DFT results

Compound & Symmetry & Functional & Unit cell volume [Å³] & Number of atoms in the cell \\
\hline
B2 AlSc & Pm-3m, cubic & DFT (PBE) & 38.54 & 2 \\